Computed values

Q: What does r²SCAN+rVV10 give for C16H12MnN8 (C2/c)?
A: The specific heat at constant volume at 298 K is 1.03 J g⁻¹ K⁻¹.

Task: estimate the DFT (r2SCAN) result for HfFeGe (I4/mmm).
Answer: CIELAB lightness L* 74, CIE a* 0.00, b* (CIELAB color) 6 and C* 6

Q: What does r²SCAN+rVV10 give for Sr4BiSbN (Cmcm)?
A: The magnetization M is 0.03 μB/atom.

Task: estimate the DFT (r2SCAN) result for Mg3ZnGa3Ge2 (P-62m).
Answer: wavelength of the dip in R(λ) 590 nm and reflectance at the local minimum of the reflection spectrum 61 %

Q: What does DFT (r2SCAN) give for Ti2AuAl (I4/mmm)?
A: The largest atom-resolved magnetic moment is 0.88 μ_B, the μ_0M_s is 0.40 T, the magnitude of the spin polarization at the Fermi level is 31 % and the energy advantage of parallel spin alignment over the best alternative arrangement is 16 meV per magnetic atom.

Task: estimate the DFT (r2SCAN) result for LuIn3 (Pm-3m).
Answer: CIELAB lightness L* 89, CIE a* -1, b* (CIELAB color) 3 and C* 3

Q: What does MACE-MPA-0 (machine-learned potential) give for Fe2Pd4CuPt (Cmmm) (under 16 GPa)?
A: The lowest zone-centre optic mode frequency (negative when imaginary) is 56.98 1/cm.

Task: estimate the r²SCAN+D3(BJ) result for Sb4S5 (P21) (under 1 GPa).
Answer: theoretical bandgap 1.43 eV

Task: estimate the r²SCAN+rVV10 result for monolayer Sb2Te3 supported on W(111) (remark: the sheet didn't stay whole).
Answer: Wad (unrelaxed) 4.14 J m⁻², sheet-to-surface distance 1.69 Å, WF of the contact 4.22 eV and vacuum level shift on adding the 2D layer 0.384 eV

Q: What does r²SCAN+D4 give for germanium monosulfide (Cmc21) (temperature: 300)?
A: The κL along the highest-κ direction at 300 K (r2SCAN, BTE) is 12.25 W/m·K, the mean κ_lat at 300 K with no phonon–isotope scattering (r2SCAN phonon BTE) is 6.93 W/m·K, the τ_4ph⁻¹/τ_tot⁻¹ for heat-carrying modes (r2SCAN-BTE, T = 300 K) is 5.9 %, the phonon mean-free-path at a normalised accumulated thermal conductivity of 0.5 at 300 K (Peierls–Boltzmann equation, r²SCAN) is 29.9 nm, the lattice thermal conductivity κa at 300 K from r2SCAN BTE calculations is 12.25 W/m·K and the r2SCAN lattice thermal conductivity κL in the b direction at 300 K from the phonon Boltzmann equation is 2.28 W/m·K.
Measurements on GeS (Pnma) find a thermal conductivity of 2 W/(m K) (single crystal, 298 K, approximate).

Task: estimate the DFT (r2SCAN) result for Ti3Nb2Pd (P4/mmm).
Answer: ħω_p 3.59 eV, r.m.s. Fermi speed 2.92 ×10⁵ m/s, λ × ρ0 12.1 ×10⁻¹⁶ Ω m², min. plasma freq. 2.22 eV, ωp,max 4.10 eV and figure of merit ρλ along the optimal transport axis 9.42 ×10⁻¹⁶ Ω m²

Task: estimate the r²SCAN+U result for CoWO3F2 (Cmcm) (at 300 K).
Answer: median free path of the heat carriers 5.5 nm, median phonon group velocity (heat-carrying modes) 2.6 km/s and median relaxation time τ of the heat carriers 2.1 ps